Crystal & Symmetry & System & Method & Calculated band gap [eV] \\
\hline
RuPt3 & Pmmm & on the lattice of RuIr3 & r2SCAN & 0.00 \\
K$_{4}$Co$_{7}$O$_{16}$ & No. 4 & - & CAM-B3LYP & 4.64 \\